Computed values

r²SCAN predicts that FePdPt14 (Amm2) has a μ_Fe of 3.59 Bohr magnetons and a μ_Pd of 0.36 Bohr magnetons. r²SCAN gives the (1 0 0) surface plane of B2 HoRh (terminated by half a layer of Rh over Ho) a surface formation energy of 1.8 J/m2. HSE06 with r2SCAN's spin-orbit shift predicts that BN/HfS$_{3}$ bilayer has a calculated band gap E$_{g}$ of HfS$_{3}$ of 1.94 eV and a calculated band gap E$_{g}$ of BN of 5.65 eV. r²SCAN predicts that Ge3 La1 Pd2 (I4/mmm, no. 139) has an interband contribution to ε$_{2}$ at 3 eV of 10 and an interband contribution to ε$_{2}$ at 5 eV of 7.6. r²SCAN predicts that La5 Ru2 Sn1 (I4/mcm, no. 140) has a partial DOS of La 5d states at E$_{F}$ per eV and La atom of 1.06, a partial DOS of La 4f states at E$_{F}$ per eV and La atom of 0.11, a partial DOS of Ru 4d states at E$_{F}$ per eV and Ru atom of 0.44, a partial DOS of Sn 5s states at E$_{F}$ per eV and Sn atom of 0.029 and a partial DOS of Sn 5p states at E$_{F}$ per eV and Sn atom of 0.40. r²SCAN gives the (1 1 0) surface plane of F4 K1 Nd1 (Pnma, no. 62) a surface formation energy of 0.6 J/m2. r²SCAN gives Dy1 Li2 S4 Y1 (P2/m, no. 10) a Dy 5d electron count per atom (filled states) of 1.8, an Y 4d electron count per atom (filled states) of 1.8, a S 3p electron count per atom (filled states) of 4.9 and a sulfur 3p band centre (filled states only, valence band top at zero) of -1.77 eV. r²SCAN predicts that Ca2MgRhO6 (R-3) (-3.6% biaxial strain in the (0001) plane) (remark: not the ground state) has a lattice strain Δd/d$_{0}$ of the (0001) planes of 3.414 %. PET-OMat-S (machine-learned potential) gives Ag4 In1 Sb1 Sn2 (I4/mmm, no. 139) (remark: without LO-TO splitting) a highest phonon wavenumber at q = 0 (without LO–TO splitting) of 120 cm-1. r2SCAN+rVV10 with HSE06 band edges predicts that a cubic LaSn$_{3}$(100) contact on tetragonal Ba$_{3}$In$_{2}$O$_{6}$(001) (remark: this method failed a lab check: a barrier's change between two metals on one substrate) has a φ$_{Bn}$ of -0.242 eV and a φ$_{Bp}$ of 2.36 eV. r²SCAN gives Ge3 La2 Mg3 Zn3 (P$\bar{6}$2m, no. 189) an elastic modulus c$_{11}$ of 147 GPa, an elastic modulus c$_{12}$ of 34.1 GPa, an elastic modulus c$_{13}$ of 33.5 GPa, an elastic modulus c$_{33}$ of 148 GPa and an elastic modulus c$_{44}$ of 64.8 GPa. r²SCAN predicts that the 121Sb Mössbauer spectrum of Ba1 Nb1 O6 Sb1 (P$\bar{3}$1c, no. 163) has an antimony isomer shift referenced to InSb of 7.97 mm/s, an eQV_zz(Sb) of 0.06 mm/s, an electric field gradient (EFG) V$_{zz}$ at antimony nuclei of -0.147 ×10²¹ V/m² and a quadrupole asymmetry parameter for antimony of 0.00. r²SCAN gives SrAl2Ge2 (I4/mmm) a mean interband ε″ (800–2500 nm) of 5.3. r²SCAN gives TiCuZn2 (F-43m) an avg. Bader vol. (Ti) of 10.6 Å3, an avg. Bader vol. (Cu) of 15.1 Å3 and an avg. Bader vol. (Zn) of 14.4 Å3. GGA-PBEsol gives Ag3AlGa2O6 (C2/m) (+2% uniaxial strain along [001]) (remark: doubtful) a static k value of 11. PBEsol + SOC predicts that Hf1 Ta2 (P6$_{3}$/mmc, no. 194) has a plasma frequency of 2.9 eV, a root-mean-square Fermi velocity of 0.21 ×10⁶ m/s, a total density of states at E$_{F}$ (spin up + spin down) of 1.38 per eV per atom, an electron-phonon coupling strength of 0.70, a transport electron-phonon coupling constant of 0.71 and a phonon energy ħω where cumulative λ$_{tr}$(ω) reaches λ$_{tr}$/2 of 12 meV.